Simulation summary

r2SCAN+rVV10 gives V₂O₅(001) [P2₁/m] with a Nb₃Si₂(110) [P4/mbm] overlayer (remark: this method failed a lab check: work of separation) an ideal work of separation of 3.12 J/m2.
DFT-r2SCAN gives the Ba₃Cr₂S₆(112̄0) surface (space group No. 167) a surface energy γ of 0.60 J/m2.
DFT-r2SCAN gives Sc₂RhAl (space group No. 225) a formation enthalpy of -0.71 eV atom⁻¹.
r2SCAN+rVV10 predicts that the (101) surface of AgAlTe2 (space group I-42d) (ending in Ag over Te, from the bulk band edges) has a surface ionization potential (IP) of 5.29 eV.
DFT-r2SCAN gives LaY3Au2 (space group Pmc21) a La-site Vzz of -4.93 ×10²¹ V/m², an EFG asymmetry parameter η at the La site of 0.89, a La quadrupolar coupling constant CQ (absolute value) of 24.5 MHz and a highest La NQR frequency of 4.81 MHz.
DFT-r2SCAN predicts that the Pd₄AlSi(001) surface (space group No. 62) has a surface energy γ of 1.57 J/m2.
DFT-r2SCAN predicts that Ca2Pd4AuGa3 (space group P-4m2) has a formation enthalpy of -0.71 eV atom⁻¹.
DFT-r2SCAN gives Ba7In(BO3)6 (space group R-3) a Ba root mean square displacement (1D RMSD) at 298 K of 0.103 Å, an In root mean square displacement (1D RMSD) at 298 K of 0.081 Å, a B root mean square displacement (1D RMSD) at 298 K of 0.092 Å and an O root mean square displacement (1D RMSD) at 298 K of 0.113 Å.
DFT-r2SCAN gives the Cs₂NaBiBr₆(100) surface (space group No. 225) a surface energy γ of 0.18 J/m2.
r2SCAN+U+rVV10 gives ordered VOI₀.₅Br₀.₅ (space group No. 25) an effective mass of electrons of 3.30 m0.
r2SCAN+U+rVV10 gives Mg4Co8Si16O39(CN)F9 (space group P1) (remark: the magnetic order is undecided) a maximum on-site magnetic moment of 2.64 μ_B.
r2SCAN+D4 gives Hf₃As₂Se₉ (space group No. 157) an elastic shear modulus of 15 GPa and a Young's modulus E of 38 GPa.
DFT-r2SCAN gives Ac2ZnIn (space group Fm-3m) a mean energy for a set of vacant lattice sites of 1.03 eV.
DFT-r2SCAN gives RbTl2Zn2F7 (space group I4/mmm) (remark: without LO-TO splitting) a highest phonon wavenumber at q = 0 (without LO–TO splitting) of 389 cm-1.
HSE06 + spin-orbit coupling predicts that free holes in Y₂CrO₆ (space group No. 15) has a (S²σ/τ)_max at T = 300 K of 25 ×10¹⁰ W/(m K² s), a (S²σ/τ)_max at T = 600 K of 31 ×10¹⁰ W/(m K² s) and a (S²σ/τ)_max at T = 900 K of 29 ×10¹⁰ W/(m K² s).
rMS-RPBEl gives Zr2IrRu3 (space group R-3m) (+0.75% biaxial strain in the (0001) plane) (remark: doubtful: the average over energy may be far from the value at the Fermi level itself, and can even change the other way) an electronic DOS in a window of about ±0.2 eV centered on the Fermi energy of 1.130 states/eV per atom.